DFT results

compound; symmetry; functional; density of states at the Fermi level [per eV per atom]
BaMg2AgAu4; R-3m; r²SCAN; 0.31